Calculated properties

## CoV (space group Pm-3m)
MACE-MPA-0 (machine-learned potential) results
unit cell volume (Z = 1): 24.02 Å³

## niobium monoselenide (space group P6_3/mmc)
PET-OMAD-S (machine-learned potential) results
volume of the unit cell (4 atoms): 68.42 Å³

## P15S2 (space group P1)
r2SCAN+rVV10 results
cell volume V (Z = 2): 702.8 Å³

## Pd2Te (space group Pnma)
r2SCAN results
cell volume V (12 atoms): 228.5 Å³

## WSSe (space group P3m1)
SevenNet-0+D3(BJ) (machine-learned potential) results
cell volume V: 224.8 Å³
number of formula units Z: 4

## InAu5Eu (space group I-4m2)
r2SCAN results
cell volume: 286.0 Å³
number of formula units Z: 2
volume per atom: 20.43 Å³

## Ru2SrRb2O7 (space group I4/mmm)
r2SCAN results
unit-cell volume (Z = 2): 338.9 Å³

## gallium nitride
HSE06 results
unit-cell volume (Z = 2): 45.48 Å³

## hafnium ditelluride (space group P6_3/mmc)
LDA results
volume of the unit cell: 170.3 Å³
number of atoms in the cell: 6
volume per atom: 28.39 Å³

## FeTi2Ga2 (space group P4/mbm)
GAM results
remark: doubtful
conventional cell volume: 155.8 Å³
number of atoms in the cell: 10

## BaTeO3 (space group P21/m)
r2SCANh results
cell volume: 186.6 Å³
number of formula units Z: 2

## Al4SiO4 (space group Cmc2_1)
r2SCAN results
unit-cell volume (Z = 4): 557.6 Å³